Computed values

Calculations on hexagonal AlPtZr (P-62m, no. 189) with DFT (r2SCAN) yield a Fermi-level DOS projected onto Zr 4d orbitals (per eV per Zr atom) of 1.03, a Fermi-level DOS projected onto Pt 5d orbitals (per eV per Pt atom) of 0.24 and a Fermi-level DOS projected onto Al 3p orbitals (per eV per Al atom) of 0.41.

Calculations on monoclinic CaO2Ta (C2/m, no. 12) with hybrid DFT (HSE06) yield an electronic DOS in a window of about ±0.2 eV centered on the Fermi energy of 0.185 states/eV per atom and a ⟨v_F⟩ of 8.463 10⁵ m/s.

Calculations on hexagonal BeNa6O4 (P63mc, no. 186) with DFT (r2SCAN) yield a formation energy from the elements of -1.66 eV atom⁻¹.

Calculations on R-3m Sb2Te3(0001) on P4/nmm BiOF(001) with r²SCAN+rVV10 yield a work of separation of 0.311 J/m², a closest atomic contact across the interface of 3.41 Å and an interface dipole (ID) of -0.163 eV.

Calculations on triclinic C24H10F24N10Co2 (P-1, no. 2) with r²SCAN+rVV10 yield a formation energy from the elements of -0.82 eV atom⁻¹.

Calculations on rhombohedral Pt2RbTe3 (R-3m, no. 166) with r²SCAN+rVV10 yield a stiffness matrix element C11 of 78.3 GPa, a stiffness matrix element C12 of 27.5 GPa, a stiffness matrix element C13 of 16.3 GPa, a stiffness matrix element C33 of 26.4 GPa, a stiffness matrix element C44 of 10.5 GPa and a stiffness matrix element C14 of -1.9 GPa.

With DFT (r2SCAN), we obtain for tetragonal Al3La2Pd4Sn (P-4m2, no. 115) an interband ε_2 at 0.5 eV of 84, an interband ε_2 at 0.75 eV of 57, an interband ε_2 at 1 eV of 36, an interband ε_2 at 1.25 eV of 26, an interband ε_2 at 1.5 eV of 19 and an interband ε_2 at 2 eV of 12.

Calculations on Ba2MgAu3Ga4 (P-4m2) with DFT (r2SCAN) yield an interband ε_2 at 0.5 eV of 64, an interband ε_2 at 0.75 eV of 32, an interband ε_2 at 1 eV of 24, an interband ε_2 at 1.25 eV of 21, an interband ε_2 at 1.5 eV of 21 and an interband ε_2 at 2 eV of 16.

Calculations on the (100) surface of Y11Ni4In9 (Cmmm) (ending in half a plane of Y over Y) with DFT (r2SCAN) yield a workfunction of 3.00 eV.

With r²SCAN+U, we obtain for tetragonal AlO6Sr2W (I4/mmm, no. 139) a number of electrons in occupied 3p states per Al atom of 0.7, an Al 3p-band center vs. VBM (occupied states) of -6.32 eV, a number of electrons in occupied 5d states per W atom of 3.3, a W 5d-band center vs. VBM (occupied states) of -5.63 eV, a number of electrons in occupied 2p states per O atom of 5.1 and an O 2p-band center vs. VBM (occupied states) of -4.52 eV.

Calculations on monoclinic FeO6V2 (C2/c, no. 15) with r²SCAN+U yield a maximum magnetic moment on an individual atom of 3.32 Bohr magnetons, a net magnetization of 0.00 T and a FM stabilisation energy against the most favourable competing order of -5 meV per magnetic atom.

With r²SCAN+U, we obtain for orthorhombic AlFeO3 (Pna21, no. 33) (at 600 K) a κ_ph ∥ a of 4.2 W m-1 K-1, a lattice thermal conductivity κ_l in the b direction of 3.5 W m-1 K-1 and a κ_L,c of 3.5 W m-1 K-1.

Calculations on monoclinic Cl9NaRb3V2 (C2/m, no. 12) with r²SCAN+U+rVV10 yield a shortest V–Cl bond length of 2.37 Å, a shortest Na–Cl bond length of 2.65 Å and a shortest Rb–Cl bond length of 3.50 Å.

Calculations on the fluorine-magnesium pair (F_O–Mg_Ti) in rutile (titanium dioxide) with DFT (r2SCAN) (remark: sensitive to the host's soft mode) yield an E(d = 3.49 Å) − E(nearest pair) for q = -1 (lowest found) of 0.37 eV, an E(d = 3.56 Å) − E(nearest pair) for q = -1 (lowest found) of 0.28 eV, an E(d = 4.08 Å) − E(nearest pair) for q = -1 (lowest found) of 0.32 eV, an E(d = 4.52 Å) − E(nearest pair) for q = -1 (lowest found) of 0.29 eV and an E(d = 4.57 Å) − E(nearest pair) for q = -1 (lowest found) of 0.30 eV.

With r²SCAN + spin-orbit coupling, we obtain for positive charge carriers (holes) in triclinic GaInS2Se2Zn (P1, no. 1) a S at carrier concentration 1e+18 cm⁻³ and T = 300 K of 556 μV/K, a S at carrier concentration 1e+19 cm⁻³ and T = 300 K of 362 μV/K, a S at carrier concentration 1e+20 cm⁻³ and T = 300 K of 189 μV/K and a S at carrier concentration 1e+21 cm⁻³ and T = 300 K of 73 μV/K.

With DFT (r2SCAN), we obtain for orthorhombic Ge6Lu4Zn5 (Cmc21, no. 36) an interband ε_2 at 3 eV of 22 and an interband ε_2 at 5 eV of 9.0.